Calculated properties

Cs$_2$Mn(SeO$_4$)$_2$·6H$_2$O (P2$_1$/c)
functional: r2SCAN+U
hole band mass in a direction inclined at 10° to [100]: 28 m0

CrAgIO$_6$ (P$\bar{3}$1c)
functional: HSE06
calculated E$_g$: 0.00 eV

SnTi$_3$ (Pm$\bar{3}$n)
functional: r2SCAN
unscreened free-carrier plasma energy ħω_p: 2.74 eV
position of the lowest plasmon resonance: 16.53 eV
percentage of solar radiation absorbed by an opaque slab: 44 %
visible light transmission (VLT) through a 10 nm film: 23 %
interband ε$_2$ averaged over 800–2500 nm: 36

AlPd$_4$Ni (Cmmm)
functional: r2SCAN
shortest Ni–Pd bond length: 2.57 Å
shortest Pd–Al bond length: 2.57 Å

AlAu$_2$Sc (Fm$\bar{3}$m)
functional: r2SCAN
unscreened plasma energy ħω_pl: 6.3 eV
Fermi velocity v$_F$ (rms): 0.75 ×10⁶ m/s
electron–phonon coupling-weighted log-average phonon energy ħω_log: 4.6 meV
λ-weighted rms phonon frequency √⟨ω²⟩: 9.4 meV
Eliashberg function moment 2∫ω α²F(ω) dω: 120 meV²
energy below which phonons contribute 50% of the EPC constant λ: 3.6 meV

IrNi$_3$Co$_2$ (Cmmm)
functional: r2SCAN
colour parameter L*: 85
a*: 1
yellowness (b*): 0.00
C*$_{ab}$: 1

Rb$_2$PuB$_2$O$_6$ (R$\bar{3}$m)
functional: r2SCAN+U
average volume of rubidium atoms by Bader partitioning: 23.6 Å3
average volume of plutonium atoms by Bader partitioning: 16.2 Å3
average volume of boron atoms by Bader partitioning: 1.7 Å3
average volume of oxygen atoms by Bader partitioning: 16.3 Å3

RuN$_3$H$_6$OCl$_3$ (P2$_1$/c)
functional: HSE06
calculated minimum vertical gap between the valence and conduction bands: 3.45 eV
bandgap calculated with spin–orbit coupling (SOC): 3.44 eV

Sr2Mg3Pd2 (C2/m)
functional: r2SCAN
T$_c$ (μ* = 0.10): 0.00 K
T$_c$ (μ* = 0.16): 0.00 K

SrTa2O6 (C2/m), electrons
functional: r2SCAN + SOC
S at carrier concentration 1e+18 cm⁻³ and T = 600 K: -694 μV K⁻¹
S at carrier concentration 1e+19 cm⁻³ and T = 600 K: -497 μV K⁻¹
S at carrier concentration 1e+20 cm⁻³ and T = 600 K: -305 μV K⁻¹
S at carrier concentration 1e+21 cm⁻³ and T = 600 K: -149 μV K⁻¹

CoGe$_4$ (I4/mmm)
functional: r2SCAN
imaginary part of the interband dielectric function at 3 eV: 31
imaginary part of the interband dielectric function at 5 eV: 8.0

SnAl$_5$Sr$_4$Ba (P$\bar{6}$m2)
functional: r2SCAN
heat of formation: -0.40 eV per atom